Computed values

B2 CoFe
functional: DFT (LDA)
total spin moment: 4.61 μB per formula unit

Fe3Co3Pt2 in Pmmm
functional: DFT-PBEsol
remark: another spin order may be lower
magnetic moment: 14.1 μB per formula unit

Mn3O4Sr in P21/m
functional: r2SCAN+U
net moment per formula unit: 0.00 μB

Cu4O17P4SrTi in P4212
functional: r2SCAN+U
net moment per formula unit: 0.00 μB

Sc2NS in R-3m
functional: DFT (r2SCAN)
total spin moment: 0.00 μB/formula unit

EuLi2S4Si in I-42m
functional: DFT-PBE
magnetic moment: 7.00 μB per formula unit

BIrV in Pnma
functional: DFT (r2SCAN)
total spin moment: 0.00 μB/formula unit

Ga2La2Y in P4/mbm
functional: DFT-PBEsol
net moment: 0.00 μB/formula unit